* Co4Ni (Immm): PBEsol+DMFT electronic specific heat coefficient 67.15 mJ/(mol K²)
* TaNi (P4/nmm): PBEsol+DMFT electronic specific heat coefficient 2.870 mJ/(mol K²)